Al₂BAs₃, (010)-oriented film, ~11 Å thick, indexed on the ordered crystal's axes, outermost As replaced by Sb by GGA-PBEsol -> average nearest-neighbor distance 2.256 Å, geometric thickness (center to center of the outermost atoms) 10.14 Å, minimum distance d_min from a substitution site to any atom in the rest of the slab 2.334 Å
CV₂ (#164), under uniaxial strain of +2.4% in the [0001] direction, other dimensions fixed by r²SCAN -> average nearest-neighbor distance 2.026 Å, shortest center-to-vertex distance in the C coordination polyhedron 2.026 Å, distance from carbon to the furthest atom in its first coordination sphere 2.026 Å
CrCl₆ (#162), at the lattice parameters of MoCl₆ by r2SCAN+D3(BJ) -> average nearest-neighbor distance 2.267 Å, average nearest-neighbor distance at the 6-coordinate Cr site 2.267 Å
Ti₂Co₃Ga (#166), at the lattice parameters of Sc₂Co₃Ga by r²SCAN -> average nearest-neighbor distance 2.523 Å, average nearest-neighbor distance at the 16-coordinate Ti site 2.908 Å
Ru₃Ni₃Ge₂Si₂ (#8), at the lattice parameters of Co₃Ni₃Ge₂Si₂ by r²SCAN -> average nearest-neighbor distance 2.285 Å, average nearest-neighbor distance at the 11-coordinate Ru site 2.540 Å
MgPdAu₆ (#139), (100) surface plane, thickness t = 6.0 Å by r²SCAN -> average nearest-neighbor distance 2.823 Å, vertical distance between the film's topmost and bottommost nuclei 4.044 Å, shortest interatomic distance d_min 2.782 Å
FePb₂C₆N₆ (#147), ultrathin sheet, 1 monolayer by r2SCAN+rVV10 -> average nearest-neighbor distance 1.359 Å, geometric thickness (center to center of the outermost atoms) 6.069 Å, unit cell dimension a 7.503 Å
Ag2ZnGa2S5 (Cm), on the lattice of Ag2ZnIn2S5 by r²SCAN -> average nearest-neighbor distance 2.392 Å, average nearest-neighbor distance at the 4-coordinate Ga site 2.368 Å
Ca3GeO5 (P-43m), on the lattice of Sr3GeO5 by r²SCAN -> average nearest-neighbor distance 2.122 Å, average nearest-neighbor distance at the 6-coordinate Ca site 2.561 Å
HfZrAg (#107), (110) surface plane, thickness t = 6.8 Å by r²SCAN -> average nearest-neighbor distance 2.910 Å, vertical distance between the film's topmost and bottommost nuclei 4.484 Å, shortest interatomic distance d_min 2.875 Å
Rb₂AuBr (#225), at the lattice parameters of Cs₂AuBr by GGA-PBEsol -> average nearest-neighbor distance 3.655 Å, average nearest-neighbor distance at the 8-coordinate Rb site 3.655 Å
MgIr2Sn2 (P-3m1), (11-20) surface, 8.9 Å film by r²SCAN -> average nearest-neighbor distance 2.668 Å, vertical distance between the film's topmost and bottommost nuclei 6.877 Å, shortest interatomic distance d_min 2.635 Å
HfTaMn₂ (#123), (110) surface plane, thickness t = 4.3 Å by GGA-PBEsol -> average nearest-neighbor distance 2.465 Å, vertical distance between the film's topmost and bottommost nuclei 2.405 Å, shortest interatomic distance d_min 2.420 Å